First-principles data

zircon-type neodymium vanadate by r2SCAN → electron Frohlich coupling 2.68, electron polaron binding 168 meV, electron polaron mass 1.9 m_e, hole Frohlich coupling 6.13, mean longitudinal polar phonon 61 meV
Ca5Y3Se8 [R-3m] by r²SCAN+rVV10 → nearest neighbours (Y–Se) 2.89 Å, nearest neighbours (Ca–Se) 2.91 Å
Pa2MoSi2 [P4/mbm, No. 127] by r2SCAN → states at the Fermi level per eV per atom of its element (Pa 6d) 0.42, states at the Fermi level per eV per atom of its element (Pa 5f) 1.28, states at the Fermi level per eV per atom of its element (Mo 4d) 0.65, states at the Fermi level per eV per atom of its element (Si 3p) 0.10
Ra2AcRuO6 [C2/m, No. 12] by HSE06 → computed band gap 2.50 eV
BaAs2 [Pc, No. 7] by r²SCAN+rVV10 → energy above hull 0.0 meV/atom, cohesive energy 3.77 eV/atom, density 5.40 g/cm³
Tl2Mo4O13 [R3] by r²SCAN+U → formation energy -1.79 eV per atom
Li3Ce2AgS6 [C2/m, No. 12] by r2SCAN → formation energy -1.58 eV per atom
CuGePSe [R3m, No. 160], (11-20) facet, film thickness 17.3 Å by PBEsol → density of states within about 0.2 eV of the Fermi level 0.193 states/eV per atom
BaSrAlRuO6 [F-43m, No. 216], (110) facet by r2SCAN (remark: may be polar) → surface energy 2.48 J/m²
NiRhNbO6 [P42nm, No. 102] by r²SCAN+U → nearest neighbours (Rh–O) 1.91 Å, nearest neighbours (Nb–O) 1.96 Å, nearest neighbours (Ni–O) 1.99 Å
CdMo6Se8 [R-3, No. 148] by r2SCAN → resistivity times mean free path along worst axis 49.9 ×10⁻¹⁶ Ω m²
GdAgTe2 [P-421m, No. 113], temperature: 300, mass of: Ag, mass: 197.0 by Boltzmann equation in r²SCAN, with Ag's mass set to 197 (remark: without scattering by spins) → mean lattice thermal conductivity at 300 K by the Boltzmann equation in r2SCAN, with one element's mass changed 0.76 W/(m K), lattice thermal conductivity in its best direction at 300 K by the Boltzmann equation in r2SCAN, with one element's mass changed 0.78 W/(m K), lattice thermal conductivity in its worst direction at 300 K by the Boltzmann equation in r2SCAN, with one element's mass changed 0.72 W/(m K), ratio of the best direction's lattice thermal conductivity to the worst's at 300 K by the Boltzmann equation in r2SCAN, with one element's mass changed 1.09, mean lattice thermal conductivity with one isotope of each element at 300 K by the Boltzmann equation in r2SCAN, with one element's mass changed 0.76 W/(m K), lattice thermal conductivity along a at 300 K by the Boltzmann equation in r2SCAN, with one element's mass changed 0.78 W/(m K)
AuIn [I41/amd, No. 141] by LDA (remark: doubtful) → mean Fermi velocity 9.961 10⁵ m/s
ordered Ge0.1Si0.9 [Imm2, No. 44] by PET-OMAD-S (machine-learned potential) → lowest optical phonon at the zone centre (negative if imaginary) 92.62 cm⁻¹, mean lattice thermal conductivity at 300 K 42.51 W/(m K), mean lattice thermal conductivity at 300 K with a single isotope of each element 45.50 W/(m K); vs experimental value: Ge0.1Si0.9 (alloy, Fd-3m): thermal conductivity = 10 W/(m K) (323 K, approximate value, thin film)
YPd4Ag [F-43m, No. 216] by GAM → density of states within about 0.2 eV of the Fermi level 0.838 states/eV per atom
Y3Au3Al8 [C2/m, No. 12] by r2SCAN → formation energy -0.63 eV per atom